Simulation summary

Q: What does PBEsol give for Al<sub>3</sub>B<sub>3</sub>N<sub>5</sub>Sb (space group Cm, #8)?
A: The cell volume V (24 atoms) is 267.0 Å³.

Task: estimate the MACE-MPA-0 (machine-learned potential) result for VIr<sub>3</sub> (space group Pmmn, #59).
Answer: conventional cell volume (8 atoms) 112.2 Å³

Task: estimate the PET-MAD-S 1.6 (machine-learned potential) result for K4ZnAs2 (space group R-3m).
Answer: unit cell volume (hexagonal axes, Z = 3) 760.7 Å³

Task: estimate the CHGNet 0.3.0 (machine-learned potential) result for Sr<sub>2</sub>CuCl<sub>4</sub>I<sub>2</sub> (space group I4/mmm, #139) (remark: doubtful: it relaxed to a cell whose proportions differ from the given one's by over 8%).
Answer: conventional cell volume 581.0 Å³, number of atoms in the cell 18 and volume per atom 32.28 Å³